1. BaZn$_{2}$Si$_{2}$O$_{7}$ (space group Cmcm), N dopant on an O site, 8g (0.19, 0.97, 0.25): r2SCAN with HSE06 band edges no-phonon line energy for electron trapping by the defect in charge state 0 2.83 eV, relaxation energy for electron capture in charge state 0 1.30 eV, average vibrational quantum for electron capture by a centre of charge 0 68 meV, lower limit on the Huang–Rhys factor for electron capture by a center of charge 0 19.1, classical ΔE$_{b}$ for nonradiative electron capture at charge 0 0.45 eV, peak photon energy emitted if electron capture by the 0 charge state is radiative 1.53 eV
2. Zn$_{2}$Ti$_{3}$O$_{8}$ (space group P4$_{3}$32), H interstitial: r2SCAN with HSE06 band edges (remark: further charges may be stable) zero-phonon transition energy for hole capture by the q = 0 defect 3.86 eV, d$_{FC}$ (hole capture, initial charge state 0) 0.77 eV, ⟨ħω⟩ (h⁺ capture, initial q = 0) 75 meV, Huang–Rhys factor (lower bound) for hole capture in the 0 charge state 10.2, classical activation energy for non-radiative capture of a hole by the defect with charge 0 3.11 eV, PL peak position for radiative hole capture by the 0 charge state 3.09 eV
3. wurtzite ZnTe (space group P63mc), Co on Zn's site: r2SCAN+rVV10 with HSE06 band edges zero-phonon transition energy for hole capture by the q = -1 defect 1.36 eV, d$_{FC}$ (hole capture, initial charge state -1) 0.15 eV, ⟨ħω⟩ (h⁺ capture, initial q = -1) 16 meV, Huang–Rhys factor (lower bound) for hole capture in the -1 charge state 9.4, classical activation energy for non-radiative capture of a hole by the defect with charge -1 2.49 eV, PL peak position for radiative hole capture by the -1 charge state 1.21 eV
4. ilmenite-type MgSnO$_{3}$ (space group R-3), Al dopant on a Sn site: r2SCAN with HSE06 band edges (remark: further charges may be stable) no-phonon line energy for electron trapping by the defect in charge state 0 2.69 eV, relaxation energy for electron capture in charge state 0 1.38 eV, average vibrational quantum for electron capture by a centre of charge 0 58 meV, lower limit on the Huang–Rhys factor for electron capture by a center of charge 0 23.9, classical ΔE$_{b}$ for nonradiative electron capture at charge 0 0.31 eV, peak photon energy emitted if electron capture by the 0 charge state is radiative 1.31 eV